* InAl3SbAs3 (P3m1): GGA-PBEsol conventional cell volume (8 atoms) 205.2 Å³
* AgKRbSeCl (P4/nmm): r2SCAN+rVV10 volume of the unit cell (10 atoms) 296.2 Å³
* InCu2Ca2 (Immm): r²SCAN cell volume V (10 atoms) 222.9 Å³, volume per atom 22.29 Å³
* YbBPO5 (P3_221): r²SCAN conventional cell volume 259.4 Å³, number of atoms in the cell 24
* chalcopyrite magnesium silicon phosphide: MACE-MPA-0 (machine-learned potential) unit-cell volume 338.4 Å³, number of atoms in the cell 16, volume per atom 21.15 Å³
* AlInS2 (P-1): WC cell volume V 185.2 Å³, number of formula units Z 2
* LiSbO2 (Pc): GGA-PBE unit-cell volume 281.6 Å³, number of atoms in the cell 16
* AuLi2S2 (I4/mmm): rev-vdW-DF2 unit cell volume (Z = 2) 184.3 Å³, volume per atom 18.43 Å³
* Li2PdGa (F-43m): GGA-PBEsol cell volume (Z = 4) 217.4 Å³
* Cu3AuSr4 (Pmm2): r²SCAN unit cell volume 229.0 Å³, number of atoms in the cell 8
* GaHg2CuS4 (I-42m): GGA-PBEsol cell volume V (Z = 2) 345.0 Å³, volume per atom 21.56 Å³
* MgHg2CdTe4 (I-4): r2SCAN+D3(BJ)-ATM volume of the unit cell (16 atoms) 551.6 Å³